{"formula": "cubic Ni10GeB3", "sg": "Fm-3m", "xc": "r2SCAN", "unscreened Drude plasma energy [eV]": 2.71, "lowest bulk plasmon energy [eV]": 12.98, "negative of the ratio of the real to the imaginary part of the permittivity at 633 nm": 0.09, "solar-weighted absorptance of an optically thick sample [%]": 40, "T_lum (film thickness 10 nm) [%]": 24, "average imaginary part of the interband relative permittivity (800–2500 nm)": 52}
{"formula": "cubic Th7Pb", "sg": "Fm-3m", "xc": "r2SCAN", "unscreened Drude plasma energy [eV]": 4.19, "lowest bulk plasmon energy [eV]": 11.67, "negative of the ratio of the real to the imaginary part of the permittivity at 633 nm": 0.68, "solar-weighted absorptance of an optically thick sample [%]": 23, "T_lum (film thickness 10 nm) [%]": 14, "average imaginary part of the interband relative permittivity (800–2500 nm)": 88}
{"formula": "cubic YMgCuIn", "sg": "F-43m", "xc": "r2SCAN", "unscreened Drude plasma energy [eV]": 5.27, "lowest bulk plasmon energy [eV]": 12.16, "solar-weighted absorptance of an optically thick sample [%]": 43, "T_lum (film thickness 10 nm) [%]": 29, "average imaginary part of the interband relative permittivity (800–2500 nm)": 21}
{"formula": "hexagonal Hf2AlB6", "sg": "P6/mmm", "xc": "r2SCAN", "unscreened Drude plasma energy [eV]": 5.48, "minimum unscreened ħω_p over polarizations [eV]": 5.34, "lowest bulk plasmon energy [eV]": 22.63, "solar-weighted absorptance of an optically thick sample [%]": 47, "T_lum (film thickness 10 nm) [%]": 25, "hyperbolic window width [eV]": 0.00}
{"formula": "monoclinic Sb3Te2S2", "sg": "C2/m", "xc": "r²SCAN+rVV10", "unscreened Drude plasma energy [eV]": 3.87, "minimum unscreened ħω_p over polarizations [eV]": 1.50, "solar-weighted absorptance of an optically thick sample [%]": 40, "T_lum (film thickness 10 nm) [%]": 22, "average imaginary part of the interband relative permittivity (800–2500 nm)": 28}
{"formula": "Ta5Nb4Au", "sg": "P4/mmm", "xc": "r2SCAN", "unscreened Drude plasma energy [eV]": 5.64, "minimum unscreened ħω_p over polarizations [eV]": 4.27, "lowest bulk plasmon energy [eV]": 13.60, "negative of the ratio of the real to the imaginary part of the permittivity at 633 nm": 0.41, "solar-weighted absorptance of an optically thick sample [%]": 33, "T_lum (film thickness 10 nm) [%]": 28}
{"formula": "hexagonal La2RuIr3", "sg": "P6_3/mmc", "xc": "r2SCAN", "unscreened Drude plasma energy [eV]": 3.28, "minimum unscreened ħω_p over polarizations [eV]": 2.46, "lowest bulk plasmon energy [eV]": 11.80, "negative of the ratio of the real to the imaginary part of the permittivity at 633 nm": 0.09, "solar-weighted absorptance of an optically thick sample [%]": 37, "T_lum (film thickness 10 nm) [%]": 15}
{"formula": "cubic Nb4Ru7Ge6", "sg": "Im-3m", "xc": "r2SCAN", "unscreened Drude plasma energy [eV]": 1.88, "lowest bulk plasmon energy [eV]": 21.53, "solar-weighted absorptance of an optically thick sample [%]": 41, "T_lum (film thickness 10 nm) [%]": 13, "average imaginary part of the interband relative permittivity (800–2500 nm)": 35}
{"formula": "orthorhombic Mg6Ga5Sn", "sg": "Immm", "xc": "r2SCAN", "unscreened Drude plasma energy [eV]": 9.28, "minimum unscreened ħω_p over polarizations [eV]": 8.50, "lowest bulk plasmon energy [eV]": 13.17, "negative of the ratio of the real to the imaginary part of the permittivity at 633 nm": 0.33, "solar-weighted absorptance of an optically thick sample [%]": 17, "T_lum (film thickness 10 nm) [%]": 16}
{"formula": "Y4NbN5", "sg": "I4", "xc": "r2SCAN", "unscreened Drude plasma energy [eV]": 4.25, "minimum unscreened ħω_p over polarizations [eV]": 3.98, "lowest bulk plasmon energy [eV]": 1.77, "above-plasmon transparency window width [eV]": 0.00, "solar-weighted absorptance of an optically thick sample [%]": 53, "T_lum (film thickness 10 nm) [%]": 79}
{"formula": "hexagonal Ni2HfSi", "sg": "P6_3/mmc", "xc": "r2SCAN", "unscreened Drude plasma energy [eV]": 3.76, "minimum unscreened ħω_p over polarizations [eV]": 2.31, "lowest bulk plasmon energy [eV]": 16.88, "solar-weighted absorptance of an optically thick sample [%]": 50, "T_lum (film thickness 10 nm) [%]": 31, "hyperbolic window width [eV]": 0.13}
{"formula": "rhombohedral Y2BiS", "sg": "R-3m", "xc": "r²SCAN+rVV10", "unscreened Drude plasma energy [eV]": 3.71, "minimum unscreened ħω_p over polarizations [eV]": 3.12, "lowest bulk plasmon energy [eV]": 15.71, "threshold photon energy ħω_ib for interband absorption [eV]": 0.44, "solar-weighted absorptance of an optically thick sample [%]": 58, "T_lum (film thickness 10 nm) [%]": 45}
{"formula": "tetragonal Mg4NiAu3", "sg": "P4/mmm", "xc": "r2SCAN", "unscreened Drude plasma energy [eV]": 7.18, "minimum unscreened ħω_p over polarizations [eV]": 6.09, "lowest bulk plasmon energy [eV]": 8.88, "negative of the ratio of the real to the imaginary part of the permittivity at 633 nm": 1.2, "solar-weighted absorptance of an optically thick sample [%]": 19, "T_lum (film thickness 10 nm) [%]": 22}
{"formula": "monoclinic Ag2ZnAl", "sg": "P2/m", "xc": "r2SCAN", "unscreened Drude plasma energy [eV]": 7.96, "minimum unscreened ħω_p over polarizations [eV]": 7.85, "lowest bulk plasmon energy [eV]": 9.94, "negative of the ratio of the real to the imaginary part of the permittivity at 633 nm": 0.86, "solar-weighted absorptance of an optically thick sample [%]": 22, "T_lum (film thickness 10 nm) [%]": 20}
{"formula": "orthorhombic Y2NiAg", "sg": "Amm2", "xc": "r2SCAN", "unscreened Drude plasma energy [eV]": 3.99, "minimum unscreened ħω_p over polarizations [eV]": 3.16, "lowest bulk plasmon energy [eV]": 12.00, "negative of the ratio of the real to the imaginary part of the permittivity at 633 nm": 0.28, "solar-weighted absorptance of an optically thick sample [%]": 39, "T_lum (film thickness 10 nm) [%]": 30}
{"formula": "monoclinic Cu3Zn2", "sg": "C2/m", "xc": "r2SCAN", "unscreened Drude plasma energy [eV]": 9.31, "minimum unscreened ħω_p over polarizations [eV]": 8.69, "lowest bulk plasmon energy [eV]": 11.41, "negative of the ratio of the real to the imaginary part of the permittivity at 633 nm": 7.6, "solar-weighted absorptance of an optically thick sample [%]": 16, "T_lum (film thickness 10 nm) [%]": 59}